Formula, Symmetry, Case, Theory, Incompressibility [GPa]
Fe2Co2Ni3Pd3, Pc, 2/2 SL, SevenNet-l3i5 (machine-learned potential), 153
YTeF, P63mc, -, PET-MAD-S 1.6 (machine-learned potential), 63
PbIrF6, R-3, -, SevenNet-l3i5 (machine-learned potential), 13
Y2Pd3PtAl2, P3m1, -, r2SCAN meta-GGA, 117
CaLaNi2Si4, Amm2, -, HSE06 hybrid DFT, 107
CrRuIrGa, F-43m, -, r2SCAN meta-GGA, 252
Y2Mn3RuGe4, P-4m2, -, r2SCAN meta-GGA, 104
Sc4HfZn5, P4/mmm, -, r2SCAN meta-GGA, 90
ZnInCrS4, Imma, -, r2SCAN meta-GGA, 85
Sc2Zr2N3, C2/m, -, SevenNet-0 (machine-learned potential), 181
WIrZn, P4/nmm, -, r2SCAN meta-GGA, 215
ordered MgSiP1.5Sb0.5, C2, -, GGA-PBEsol, 65
ThGe2, Cmmm, -, r2SCAN meta-GGA, 95
MnCoNi5Al3, R3m, -, r2SCAN meta-GGA, 170
LiFeF6, P312, -, GAM, 28
YCu2Zn, Pnma, -, MACE-MPA-0 (machine-learned potential), 80
NbCo4Ir, F-43m, -, r2SCAN meta-GGA, 244
La2CoCu2, C2/m, -, r2SCAN meta-GGA, 56
V12AuSi3, Pmmm, -, r2SCAN meta-GGA, 179
TiTaN, Pnma, -, r2SCAN meta-GGA, 234
Ba4Be4Si19, R3c, -, r2SCAN meta-GGA, 74
Co2HfIn, Fm-3m, -, r2SCAN meta-GGA, 146
Fe2Pd9Au, P4/mmm, -, r2SCAN meta-GGA, 182
SrV4O10, Cm, -, r2SCAN+U, 99